rhombohedral Li<sub>2</sub>SrMg<sub>2</sub> (space group R-3m, #166) was studied in r²SCAN, where its net magnetic moment equals 0.00 μB/formula unit.

Within r²SCAN+rVV10, monoclinic Ba<sub>3</sub>InN (space group C2/m, #12) is found to have a net magnetic moment of 0.00 μB/formula unit.

Within optB86b-vdW, trigonal FeCoO<sub>2</sub> (space group P3m1, #156) (remark: another spin order may be lower) is found to have a net magnetic moment of 6.70 μB/formula unit.

Within r²SCAN+U, monoclinic Ti<sub>3</sub>V<sub>2</sub>F<sub>15</sub> (space group P2/m, #10) (remark: the magnetic order is undecided) is found to have a net magnetic moment of 0.00 μB/formula unit.

orthorhombic Mg<sub>3</sub>CoO<sub>4</sub> (space group Cmmm, #65) was studied in AM05 (remark: other calculations of this phase find no net moment), where its net magnetic moment equals 3.00 μB/formula unit.

orthorhombic Lu<sub>2</sub>Mn<sub>3</sub>NiGa<sub>4</sub> (space group C222, #21) was studied in LDA (remark: not the ground state), where its net magnetic moment equals 6.68 μB/formula unit.

Within PBEsol, Fe6Sn3Si2Ge (space group P-6m2) (remark: another spin order may be lower) is found to have a net magnetic moment of 7.78 μB/formula unit.

tetragonal Sr<sub>2</sub>Cu<sub>2</sub>CoO<sub>2</sub>Se<sub>2</sub> (space group I4/mmm, #139) was studied in PBEsol (remark: other calculations of this phase find no net moment), where its net magnetic moment equals 2.18 μB/formula unit.

Within r²SCAN, tetragonal Y<sub>4</sub>Al<sub>2</sub>O (space group I4/mmm, #139) is found to have a net magnetic moment of 0.00 μB/formula unit.

rhombohedral TlScTe<sub>2</sub> (space group R-3m, #166) was studied in r²SCAN+rVV10, where its net magnetic moment equals 0.00 μB/formula unit.

Zn4Ga2TaSbN8 (space group Pm) was studied in r²SCAN, where its net magnetic moment equals 0.00 μB/formula unit.

triclinic CaGe<sub>2</sub>O<sub>5</sub> was studied in r²SCAN, where its net magnetic moment equals 0.00 μB/formula unit.

orthorhombic Sn<sub>2</sub>Ge<sub>9</sub>Si<sub>2</sub> (space group P222<sub>1</sub>, #17) was studied in HSEsol, where its net magnetic moment equals 0.00 μB/formula unit.

Within PBE, hexagonal Sc<sub>2</sub>Ni<sub>3</sub>As (space group P6<sub>3</sub>/mmc, #194) is found to have a net magnetic moment of 0.00 μB/formula unit.

monoclinic CdFeCl<sub>4</sub> (space group C2/m, #12) was studied in rev-vdW-DF2 (remark: another spin order may be lower), where its net magnetic moment equals 4.00 μB/formula unit.

NaTl-type LiIn was studied in r²SCAN, where its net magnetic moment equals 0.00 μB/formula unit.

Within PBEsol, rhombohedral MnSnBr<sub>6</sub> (space group R-3, #148) is found to have a net magnetic moment of 0.00 μB/formula unit.

Within HSE06, tetragonal Gd<sub>2</sub>HfN<sub>2</sub>S<sub>2</sub> (space group I4/mmm, #139) (remark: another spin order may be lower) is found to have a net magnetic moment of 14.0 μB/formula unit.

Within HSE06, tetragonal MgPtTeO<sub>6</sub> (space group P4<sub>2</sub>nm, #102) is found to have a net magnetic moment of 0.00 μB/formula unit.

Pb2FeMoO6 (space group I4/m) was studied in r²SCAN (remark: another spin order may be lower), where its net magnetic moment equals 4.0 μB/formula unit.

rhombohedral TlAc<sub>2</sub>I<sub>2</sub> (space group R-3m, #166) was studied in rev-vdW-DF2, where its net magnetic moment equals 0.00 μB/formula unit.

Within r²SCAN, tetragonal Zn<sub>5</sub>BeCl<sub>4</sub> (space group I-4, #82) is found to have a net magnetic moment of 0.00 μB/formula unit.

Within r²SCAN, tetragonal Ba<sub>2</sub>TaO<sub>4</sub> (space group I4/mmm, #139) is found to have a net magnetic moment of 0.00 μB/formula unit.

Within r²SCAN+rVV10, tetragonal SnNbF<sub>6</sub> (space group P4<sub>2</sub>/nmc, #137) is found to have a net magnetic moment of 0.00 μB/formula unit.